CaAlGa3O7 in P1 / DFT (PBEsol) (remark: without LO-TO splitting) / highest-frequency Γ mode without LO–TO splitting 853 cm-1